Within r²SCAN, Sm2Cu2In [P4/mbm] is found to have an interband ε2 (3 eV) of 13 and an interband ε2 (5 eV) of 6.0.
N-type conduction in La$_{3}$YZr$_{4}$O$_{14}$ [R$\bar{3}$m] was studied in r2SCAN+SOC, where its highest power factor over relaxation time (300 K) equals 3.5 ×10¹⁰ W/(m K² s), its highest power factor over relaxation time (600 K) equals 7.9 ×10¹⁰ W/(m K² s) and its highest power factor over relaxation time (900 K) equals 10 ×10¹⁰ W/(m K² s).
C$_{14}$H$_{16}$N$_{2}$O$_{6}$ [P$\bar{1}$] (at 4 GPa) was studied in rVV10 (remark: doubtful: the cell isn't fully relaxed; without LO-TO splitting), where its highest zone-center phonon frequency equals 3532 cm⁻¹.
Ba$_{3}$Ti$_{2}$O$_{7}$ [Fmm2] was studied in harmonic phonons in HSE06 (as a correction to r2SCAN's), where its root-mean-square displacement of Ti along one axis at 298 K by HSE06 equals 0.067 Å and its mean frequency of Ti's vibrations by HSE06 equals 310 cm⁻¹.
KHgAsO$_{4}$ [I$\bar{4}$] was studied in HSE, where its calculated band gap equals 3.45 eV.
Within r2SCAN+rVV10, a (100)-oriented AgNb$_{2}$PS$_{10}$ surface [C2/c] (top layer S, then Ag, from the bulk band edges) is found to have a surface ionization energy of 5.52 eV.
GeZr$_{2}$O$_{6}$ [Cm] was studied in r2SCAN+D3(BJ), where its static dielectric constant equals 21.9.
Sc$_{3}$P [Pnma] was studied in r²SCAN, where its states at the Fermi level equals 0.53 per eV per atom.